DFT results

| crystal | theory | remark | result |
|---|---|---|---|
| amorphous tantalum titanium bismuth oxide (Ti/(Ta+Ti+Bi) = 0.36, Bi/(Ta+Ti+Bi) = 0.1) | r2SCAN+rVV10 | a learned potential made the glass; this method failed its lab check; its conductivities tend to be low | Allen-Feldman thermal conductivity (100 K) 0.369 W/(m K); Allen-Feldman thermal conductivity (150 K) 0.518 W/(m K); Allen-Feldman thermal conductivity (200 K) 0.629 W/(m K); Allen-Feldman thermal conductivity (250 K) 0.710 W/(m K); Allen-Feldman thermal conductivity (400 K) 0.848 W/(m K); Allen-Feldman thermal conductivity (500 K) 0.893 W/(m K) |
| amorphous Si36H35N29 at 2.274 g/cm³ | r2SCAN+rVV10 | a learned potential made the glass; this method failed its lab check; its conductivities tend to be low | Allen-Feldman thermal conductivity (100 K) 0.345 W/(m K); Allen-Feldman thermal conductivity (150 K) 0.501 W/(m K); Allen-Feldman thermal conductivity (200 K) 0.616 W/(m K); Allen-Feldman thermal conductivity (250 K) 0.704 W/(m K); Allen-Feldman thermal conductivity (400 K) 0.871 W/(m K); Allen-Feldman thermal conductivity (500 K) 0.933 W/(m K) |
| amorphous gallium germanium oxide (Ge/(Ga+Ge) = 0.21) | r2SCAN+rVV10 | a learned potential made the glass; this method failed its lab check; its conductivities tend to be low | Allen-Feldman thermal conductivity (100 K) 0.460 W/(m K); Allen-Feldman thermal conductivity (150 K) 0.615 W/(m K); Allen-Feldman thermal conductivity (200 K) 0.717 W/(m K); Allen-Feldman thermal conductivity (250 K) 0.788 W/(m K); Allen-Feldman thermal conductivity (400 K) 0.901 W/(m K); Allen-Feldman thermal conductivity (500 K) 0.936 W/(m K) |
| amorphous magnesium aluminum hafnium oxide (Al/(Mg+Al+Hf) = 0.35, Hf/(Mg+Al+Hf) = 0.29) | r2SCAN+rVV10 | a learned potential made the glass; this method failed its lab check; its conductivities tend to be low | Allen-Feldman thermal conductivity (600 K) 1.22 W/(m K) |
| amorphous HfLaYON (27.7 at.% Hf, 9.1 at.% La, 2.8 at.% Y, 34.4 at.% O and 26 at.% N) | r2SCAN+rVV10 | a learned potential made the glass; this method failed its lab check; its conductivities tend to be low | Allen-Feldman thermal conductivity (600 K) 0.857 W/(m K) |
| amorphous zinc tin indium tungsten oxide (Sn/(Zn+Sn+In+W) = 0.23, In/(Zn+Sn+In+W) = 0.17, W/(Zn+Sn+In+W) = 0.14) | r2SCAN+rVV10 | a learned potential made the glass; this method failed its lab check; its conductivities tend to be low | Allen-Feldman thermal conductivity (100 K) 0.411 W/(m K); Allen-Feldman thermal conductivity (150 K) 0.533 W/(m K); Allen-Feldman thermal conductivity (200 K) 0.615 W/(m K); Allen-Feldman thermal conductivity (250 K) 0.671 W/(m K); Allen-Feldman thermal conductivity (400 K) 0.758 W/(m K); Allen-Feldman thermal conductivity (500 K) 0.784 W/(m K) |
| amorphous tantalum titanium oxide (Ti/(Ta+Ti) = 0.25) | r2SCAN+rVV10 | a learned potential made the glass; this method failed its lab check; its conductivities tend to be low | Allen-Feldman thermal conductivity (600 K) 0.905 W/(m K) |
| amorphous zirconium aluminum oxide (Al/(Zr+Al) = 0.16) | r2SCAN+rVV10 | a learned potential made the glass; this method failed its lab check; its conductivities tend to be low | Allen-Feldman thermal conductivity (100 K) 0.484 W/(m K); Allen-Feldman thermal conductivity (150 K) 0.700 W/(m K); Allen-Feldman thermal conductivity (200 K) 0.855 W/(m K); Allen-Feldman thermal conductivity (250 K) 0.964 W/(m K); Allen-Feldman thermal conductivity (400 K) 1.14 W/(m K); Allen-Feldman thermal conductivity (500 K) 1.19 W/(m K) |
| amorphous silicon lanthanum boron oxide (La/(Si+La+B) = 0.3, B/(Si+La+B) = 0.05) | r2SCAN+rVV10 | a learned potential made the glass; this method failed its lab check; its conductivities tend to be low | Allen-Feldman thermal conductivity (100 K) 0.334 W/(m K); Allen-Feldman thermal conductivity (150 K) 0.445 W/(m K); Allen-Feldman thermal conductivity (200 K) 0.523 W/(m K); Allen-Feldman thermal conductivity (250 K) 0.580 W/(m K); Allen-Feldman thermal conductivity (400 K) 0.684 W/(m K); Allen-Feldman thermal conductivity (500 K) 0.723 W/(m K) |
| amorphous Ge–As–Se (26 at.% Ge, 15 at.% As and 59 at.% Se) | r2SCAN+rVV10 | a learned potential made the glass; this method failed its lab check; its conductivities tend to be low | Allen-Feldman thermal conductivity (600 K) 0.154 W/(m K) |
| amorphous Si71Al23B6 oxide | r2SCAN+rVV10 | a learned potential made the glass; this method failed its lab check; its conductivities tend to be low | Allen-Feldman thermal conductivity (600 K) 1.10 W/(m K) |
| amorphous zirconium titanium hafnium aluminum oxide (Ti/(Zr+Ti+Hf+Al) = 0.3, Hf/(Zr+Ti+Hf+Al) = 0.23, Al/(Zr+Ti+Hf+Al) = 0.14) | r2SCAN+rVV10 | a learned potential made the glass; this method failed its lab check; its conductivities tend to be low | Allen-Feldman thermal conductivity (100 K) 0.430 W/(m K); Allen-Feldman thermal conductivity (150 K) 0.629 W/(m K); Allen-Feldman thermal conductivity (200 K) 0.781 W/(m K); Allen-Feldman thermal conductivity (250 K) 0.892 W/(m K); Allen-Feldman thermal conductivity (400 K) 1.08 W/(m K); Allen-Feldman thermal conductivity (500 K) 1.13 W/(m K) |